DFT results

MACE-MPA-0 (machine-learned potential) run on YMnRuP2 [I-4m2] finished: unit-cell volume = 151.0 Å³, number of atoms in the cell = 10
PBE run on Ba3Ni4Ge16 [I4/mmm] finished: unit-cell volume (Z = 2) = 934.3 Å³, volume per atom = 20.31 Å³